First-principles data

Within DFT-r2SCAN, LuCrOS2 (C2/m) is found to have a nearest neighbours (Cr–O) of 1.98 Å, a nearest neighbours (Lu–O) of 2.21 Å and a nearest neighbours (Cr–S) of 2.39 Å. Fe5Co3 (P4/mmm) was studied in DFT-r2SCAN, where its nearest neighbours (Fe–Co) equals 2.45 Å.